SrSi(AsO4)2 (C2/m, no. 12), p-type transport by r²SCAN with spin–orbit coupling => thermopower at 900 K for a doping level of 1e+18 cm⁻³ 786 μV/K, thermopower at 900 K for a doping level of 1e+19 cm⁻³ 587 μV/K, thermopower at 900 K for a doping level of 1e+20 cm⁻³ 389 μV/K, thermopower at 900 K for a doping level of 1e+21 cm⁻³ 192 μV/K
Ag2PdO2 (Immm, no. 71), p-type transport by HSE06 with spin–orbit coupling => thermopower at 900 K for a doping level of 1e+18 cm⁻³ 685 μV/K, thermopower at 900 K for a doping level of 1e+19 cm⁻³ 548 μV/K, thermopower at 900 K for a doping level of 1e+20 cm⁻³ 353 μV/K, thermopower at 900 K for a doping level of 1e+21 cm⁻³ 178 μV/K
NaCu2NbS4 (Ama2), electrons by HSE06 with spin–orbit coupling => thermopower at 900 K for a doping level of 1e+18 cm⁻³ -745 μV/K, thermopower at 900 K for a doping level of 1e+19 cm⁻³ -547 μV/K, thermopower at 900 K for a doping level of 1e+20 cm⁻³ -350 μV/K, thermopower at 900 K for a doping level of 1e+21 cm⁻³ -158 μV/K
ThRh2B2C (I4/mmm, no. 139), p-type transport by r²SCAN with spin–orbit coupling (remark: The undoped crystal's own electrons and holes change the coefficient by 10 μV/K or more up to 10²¹ per cm³ at 300 K, up to 10²¹ at 600 K and up to 10²¹ at 900 K, and the second set's often at heavier doping and lower temperature too. Those values, of which some even have their sign reversed, hang on the overlap, and on giving electrons and holes the same relaxation time. r2SCAN can close a real gap) => thermopower at 900 K for a doping level of 1e+18 cm⁻³ -3 μV/K, thermopower at 900 K for a doping level of 1e+19 cm⁻³ -3 μV/K, thermopower at 900 K for a doping level of 1e+20 cm⁻³ -3 μV/K, thermopower at 900 K for a doping level of 1e+21 cm⁻³ -3 μV/K
yavapaiite-type BaSn(PO4)2, p-type transport by r²SCAN with spin–orbit coupling => thermopower at 900 K for a doping level of 1e+18 cm⁻³ 802 μV/K, thermopower at 900 K for a doping level of 1e+19 cm⁻³ 604 μV/K, thermopower at 900 K for a doping level of 1e+20 cm⁻³ 406 μV/K, thermopower at 900 K for a doping level of 1e+21 cm⁻³ 210 μV/K
MgBe2Te3 (Cc, no. 9), free carriers (electrons) by r²SCAN with spin–orbit coupling => thermopower at 900 K for a doping level of 1e+18 cm⁻³ -578 μV/K, thermopower at 900 K for a doping level of 1e+19 cm⁻³ -383 μV/K, thermopower at 900 K for a doping level of 1e+20 cm⁻³ -212 μV/K, thermopower at 900 K for a doping level of 1e+21 cm⁻³ -82 μV/K
spodiosite-type Ca2(PO4)Cl, free carriers (electrons) by r²SCAN with spin–orbit coupling => thermopower at 900 K for a doping level of 1e+18 cm⁻³ -565 μV/K, thermopower at 900 K for a doping level of 1e+19 cm⁻³ -368 μV/K, thermopower at 900 K for a doping level of 1e+20 cm⁻³ -183 μV/K, thermopower at 900 K for a doping level of 1e+21 cm⁻³ -62 μV/K
Cu3VTe3Se (R3m, no. 160), p-type transport by HSE06 with spin–orbit coupling => thermopower at 900 K for a doping level of 1e+18 cm⁻³ 532 μV/K, thermopower at 900 K for a doping level of 1e+19 cm⁻³ 373 μV/K, thermopower at 900 K for a doping level of 1e+20 cm⁻³ 204 μV/K, thermopower at 900 K for a doping level of 1e+21 cm⁻³ 102 μV/K
SrZnO2 (P3121), holes by r²SCAN with spin–orbit coupling => thermopower at 900 K for a doping level of 1e+18 cm⁻³ 867 μV/K, thermopower at 900 K for a doping level of 1e+19 cm⁻³ 669 μV/K, thermopower at 900 K for a doping level of 1e+20 cm⁻³ 471 μV/K, thermopower at 900 K for a doping level of 1e+21 cm⁻³ 274 μV/K
Y2CF2 (P-3m1, no. 164), p-type transport by r²SCAN with spin–orbit coupling (remark: The undoped crystal's own electrons and holes change the coefficient by 10 μV/K or more up to 10¹⁸ per cm³ at 900 K, and the second set's often at heavier doping and lower temperature too. Those values hang on the gap, and on giving electrons and holes the same relaxation time. r2SCAN usually makes a gap too narrow. HSE06 gives these bands a gap of 1.94 eV) => thermopower at 900 K for a doping level of 1e+18 cm⁻³ 806 μV/K, thermopower at 900 K for a doping level of 1e+19 cm⁻³ 668 μV/K, thermopower at 900 K for a doping level of 1e+20 cm⁻³ 470 μV/K, thermopower at 900 K for a doping level of 1e+21 cm⁻³ 273 μV/K
InAlS3 (Cmc21), electrons by r²SCAN with spin–orbit coupling => thermopower at 900 K for a doping level of 1e+18 cm⁻³ -649 μV/K, thermopower at 900 K for a doping level of 1e+19 cm⁻³ -454 μV/K, thermopower at 900 K for a doping level of 1e+20 cm⁻³ -276 μV/K, thermopower at 900 K for a doping level of 1e+21 cm⁻³ -144 μV/K
BaGaAlO4 (C2, no. 5), free carriers (electrons) by HSE06 with spin–orbit coupling => thermopower at 900 K for a doping level of 1e+18 cm⁻³ -525 μV/K, thermopower at 900 K for a doping level of 1e+19 cm⁻³ -329 μV/K, thermopower at 900 K for a doping level of 1e+20 cm⁻³ -148 μV/K